First-principles data

Cs2PbZnO4 (space group I-4) by hybrid DFT (HSE06) -> calculated minimum direct energy gap 2.39 eV, calculated band gap with SOC 2.41 eV, calculated smallest direct gap including spin–orbit coupling (SOC) 2.41 eV
CuGaSi2O6 (space group R32) by hybrid DFT (HSE06) -> lowest Γ-point phonon frequency excluding acoustic modes (imaginary reported as negative) -179.7 1/cm
BiCuP2Se6 (space group R-3, #148) by r2SCAN and r2SCAN+rVV10 -> highest LO frequency of the IR-active modes 455 1/cm
MnWO3F2 (space group Cmcm, #63) by r2SCAN+U -> n-type DOS effective mass 6.8 m0, conduction band effective density of states N_c at 300 K 4.5e+20 per cm³, energy offset of the next same-spin conduction band 0.00 eV, hole effective mass 6.1 m0, valence-band density-of-states effective mass 6.6 m0, effective valence band density of states (300 K) 4.2e+20 per cm³